Computed values

Cr3Si (trichromium silicide) (Fm-3m, cubic) / r²SCAN (remark: doubtful) / cell volume V (Z = 4) 194.3 Å³
ZB gallium(III) arsenide / MACE-MPA-0 (machine-learned potential) / cell volume V 189.0 Å³ / number of atoms in the cell 8
LaNiO2 (P4/mmm) / MACE-MPA-0 (machine-learned potential) / cell volume V (Z = 1) 53.38 Å³
Al2ZnGeO6 (P-6m2, hexagonal) / r²SCAN / cell volume V (Z = 1) 103.9 Å³ / volume per atom 10.39 Å³
Y2Ba2S5 (P2_1/m, monoclinic) / r²SCAN / cell volume V 1971 Å³ / number of formula units Z 8
GaFeLu2C (P4/mmm, tetragonal) / PBEsol / cell volume V 80.90 Å³ / number of atoms in the cell 5
fluorite-type PtAl2 (Fm-3m) / MS2 / cell volume V 204.8 Å³ / number of atoms in the cell 12
MnP-type palladium monogermanide / PET-OMat-S (machine-learned potential) / cell volume V (Z = 4) 133.0 Å³
W2MoO9 (P-3m1) / PBEsol / cell volume V 164.9 Å³ / number of atoms in the cell 12 / volume per atom 13.74 Å³
RhV (P2/m, monoclinic) / PBEsol / cell volume V 79.70 Å³ / number of atoms in the cell 6
Zr2Ag2Tl3Sn (Fmmm) / PBEsol / cell volume V (Z = 4) 671.7 Å³
AlW6SiC4 (P-6m2, hexagonal) / PET-OMat-S (machine-learned potential) / cell volume V 147.8 Å³ / number of atoms in the cell 12
Cu2Ag7 (C2/m, monoclinic) / HISS / cell volume V 296.8 Å³ / number of formula units Z 2
Sn2Ca2SrBa (Pmn2_1, orthorhombic) / r²SCAN / cell volume V (12 atoms) 439.7 Å³
CdPoO3 (R-3, rhombohedral) / r2SCAN+rVV10 / cell volume V (hexagonal axes) 451.2 Å³ / number of formula units Z 6
Hg4MgO5 (I-4, tetragonal) / HSE06 / cell volume V (20 atoms) 325.5 Å³ / volume per atom 16.27 Å³
GaIn2ScO6 (R3, rhombohedral) / SevenNet-0 (machine-learned potential) / cell volume V (hexagonal axes) 364.1 Å³ / number of atoms in the cell 30
CuPbOS (Pmmm, orthorhombic) / PBEsol / cell volume V (4 atoms) 69.87 Å³
CuNi3 (P-6m2, hexagonal) / PBEsol / cell volume V 42.47 Å³ / number of atoms in the cell 4
Cd3PbSnSe2Te3 (C2) / PET-OMAD-S (machine-learned potential) / cell volume V (Z = 4) 1080 Å³
CuYSe2 (R-3m, rhombohedral) / PET-MAD-S 1.6 (machine-learned potential) / cell volume V (hexagonal axes) 351.4 Å³ / number of formula units Z 3 / volume per atom 29.28 Å³
δ-tantalum mononitride (Fm-3m, cubic) / PET-MAD-S 1.6 (machine-learned potential) / cell volume V 84.84 Å³ / number of atoms in the cell 8 / volume per atom 10.61 Å³
BGaAl3As5 (Imm2) / GFN1-xTB (tight binding) / cell volume V (20 atoms) 404.7 Å³
YO2 (Amm2, orthorhombic) / MS0 / cell volume V (Z = 4) 153.9 Å³
NiMnBa2O6 (P4/mmm, tetragonal) / PBE / cell volume V 125.1 Å³ / number of formula units Z 1
Ti2Ru4SnGe (P4/mmm) / PET-MAD-S 1.6 (machine-learned potential) / cell volume V (8 atoms) 116.5 Å³ / volume per atom 14.56 Å³
Ag2BeGeS4 (I-42m, tetragonal) / HSE06 / cell volume V 317.6 Å³ / number of atoms in the cell 16 / volume per atom 19.85 Å³
CuPbBi (F-43m) / HSE06 / cell volume V 311.3 Å³ / number of formula units Z 4 / volume per atom 25.94 Å³
AlGa3N4 (R3m, rhombohedral) / r2SCAN+rVV10 / cell volume V (hexagonal axes) 265.8 Å³ / number of formula units Z 3
ZnMgSSe (P6_3mc, hexagonal) / r²SCAN / cell volume V (8 atoms) 181.7 Å³ / volume per atom 22.71 Å³
SrLaAgSe3 (Cmcm) / HSE12+SOC / cell volume V (24 atoms) 666.6 Å³
Hf2ZrGeO8 (C2/m) / PBEsol / cell volume V (24 atoms) 250.8 Å³